Pd<sub>7</sub>Ca<sub>3</sub>Ge<sub>4</sub> (C2/m) was studied in r2SCAN meta-GGA, where its E above hull equals 21 meV/atom, its E<sub>coh</sub> equals 4.34 eV/atom, its density of states at the Fermi energy equals 0.46 per eV per atom, its γ<sub>band</sub> equals 15.3 mJ/(mol K²) and its density equals 7.65 g cm⁻³.
Within r²SCAN+rVV10, Bi<sub>4</sub>Pd<sub>2</sub>Ba<sub>3</sub> (C2/m) is found to have an E above hull of 31 meV/atom, an E<sub>coh</sub> of 3.71 eV/atom, a density of states at the Fermi energy of 0.19 per eV per atom, a γ<sub>band</sub> of 4.14 mJ/(mol K²), a density of 8.06 g cm⁻³ and a formation energy with SOC of -0.839 eV/atom.
Within r²SCAN+rVV10, a-SnO<sub>2</sub>-ZnO (molar ratio 51:49) (remark: a learned potential made the glass) is found to have a S<sub>vib</sub> at T = 300 K of 2.55 k_B per atom and a phonon zero-point energy of 64.2 meV/atom.
Pd<sub>12</sub>GeBi<sub>3</sub> (P4/mmm) was studied in r2SCAN meta-GGA, where its E above hull equals 48 meV/atom, its E<sub>coh</sub> equals 3.99 eV/atom, its density of states at the Fermi energy equals 0.69 per eV per atom, its γ<sub>band</sub> equals 26.1 mJ/(mol K²), its density equals 12.32 g cm⁻³ and its formation energy with SOC equals -0.203 eV/atom.